Computed values

When Mg5Si3 (I4/mcm) is calculated with DFT-r2SCAN, the energy above hull is 132 meV/atom, the cohesive energy is 2.88 eV/atom, the states at Fermi level is 0.30 per eV per atom, the unenhanced Sommerfeld coefficient is 5.68 mJ/(mol K²) and the density is 2.21 g/cm³. When Sc2Pt4InGe (Amm2) is calculated with DFT-r2SCAN, the energy above hull is 77 meV/atom, the cohesive energy is 5.61 eV/atom, the states at Fermi level is 0.32 per eV per atom, the unenhanced Sommerfeld coefficient is 6.08 mJ/(mol K²), the density is 12.5 g/cm³ and the formation energy with spin-orbit coupling is -0.946 eV/atom. We ran DFT-r2SCAN on B2 ErZn (Pm-3m) and found that its energy above hull is 0.0 meV/atom, its states at Fermi level is 0.85 per eV per atom, its unenhanced Sommerfeld coefficient is 4.00 mJ/(mol K²) and its density is 8.94 g/cm³. When hexagonal WMoNi₂P₄ (P6̄m2) is calculated with DFT-r2SCAN, the energy above hull is 0.0 meV/atom, the cohesive energy is 5.12 eV/atom, the states at Fermi level is 0.25 per eV per atom, the unenhanced Sommerfeld coefficient is 4.64 mJ/(mol K²), the density is 8.07 g/cm³ and the formation energy with spin-orbit coupling is -0.557 eV/atom. We ran r2SCAN+U on Sr3CrSb2O9 (P-3m1) and found that its energy above hull is 93 meV/atom, its states at Fermi level is 0.07 per eV per atom, its unenhanced Sommerfeld coefficient is 2.7 mJ/(mol K²), its density is 5.98 g/cm³ and its formation energy with spin-orbit coupling is -2.451 eV/atom. When cubic Hf₆Ni₇Ga₁₆ (Fm3̄m) is calculated with DFT-r2SCAN, the energy above hull is 42 meV/atom, the cohesive energy is 4.49 eV/atom, the states at Fermi level is 0.30 per eV per atom, the unenhanced Sommerfeld coefficient is 20.6 mJ/(mol K²), the density is 10.12 g/cm³ and the formation energy with spin-orbit coupling is -0.486 eV/atom. We ran DFT-r2SCAN on trigonal Sr₃ScTi₂O₉ (P3̄m1) and found that its energy above hull is 38 meV/atom, its cohesive energy is 6.28 eV/atom, its states at Fermi level is 0.28 per eV per atom, its unenhanced Sommerfeld coefficient is 10.1 mJ/(mol K²) and its density is 4.83 g/cm³. We ran r2SCAN+U+rVV10 on orthorhombic Tl₂AgCuBr₅ (Cmc2₁) and found that its energy above hull is 26 meV/atom, its states at Fermi level is 0.54 per eV per atom, its unenhanced Sommerfeld coefficient is 11.34 mJ/(mol K²), its density is 6.55 g/cm³ and its formation energy with spin-orbit coupling is -0.616 eV/atom. When BaMnAgAs2 (I-4m2) is calculated with DFT-r2SCAN, the energy above hull is 60 meV/atom, the cohesive energy is 3.51 eV/atom, the states at Fermi level is 0.26 per eV per atom, the unenhanced Sommerfeld coefficient is 3.05 mJ/(mol K²) and the density is 6.27 g/cm³. We ran r2SCAN+U on double perovskite Sr₂FeIrO₆ (P2₁/c) and found that its energy above hull is 0.0 meV/atom, its states at Fermi level is 0.23 per eV per atom, its unenhanced Sommerfeld coefficient is 5.5 mJ/(mol K²), its density is 7.08 g/cm³ and its formation energy with spin-orbit coupling is -2.170 eV/atom. We ran DFT-r2SCAN on tetragonal Mg₃In (I4/mmm) and found that its energy above hull is 15 meV/atom, its cohesive energy is 1.98 eV/atom, its states at Fermi level is 0.37 per eV per atom, its unenhanced Sommerfeld coefficient is 3.48 mJ/(mol K²) and its density is 3.48 g/cm³. We ran DFT-r2SCAN on tetragonal Sc₄Zn (I4/mmm) and found that its energy above hull is 56 meV/atom, its cohesive energy is 3.64 eV/atom, its states at Fermi level is 0.83 per eV per atom, its unenhanced Sommerfeld coefficient is 9.80 mJ/(mol K²) and its density is 3.59 g/cm³. When Ru4Al3Ge (Pmmm) is calculated with DFT-r2SCAN, the energy above hull is 1 meV/atom, the cohesive energy is 5.61 eV/atom, the states at Fermi level is 0.67 per eV per atom, the unenhanced Sommerfeld coefficient is 12.64 mJ/(mol K²) and the density is 8.72 g/cm³. We ran DFT-r2SCAN on rhombohedral HfNbC₂ (R3̄m) and found that its energy above hull is 0.0 meV/atom, its cohesive energy is 7.89 eV/atom, its states at Fermi level is 0.31 per eV per atom, its unenhanced Sommerfeld coefficient is 2.92 mJ/(mol K²), its density is 10.38 g/cm³ and its formation energy with spin-orbit coupling is -0.880 eV/atom. We ran r2SCAN+rVV10 on Sb3Se4 (C2/m) and found that its energy above hull is 95 meV/atom, its cohesive energy is 2.92 eV/atom, its states at Fermi level is 0.19 per eV per atom, its unenhanced Sommerfeld coefficient is 3.15 mJ/(mol K²), its density is 5.85 g/cm³ and its formation energy with spin-orbit coupling is -0.176 eV/atom. When trigonal WMo₃Te₂Se₂S₄ (P3m1) is calculated with r2SCAN+rVV10, the energy above hull is 58 meV/atom, the cohesive energy is 4.78 eV/atom, the states at Fermi level is 0.06 per eV per atom, the unenhanced Sommerfeld coefficient is 1.8 mJ/(mol K²), the density is 6.87 g/cm³ and the formation energy with spin-orbit coupling is -0.675 eV/atom.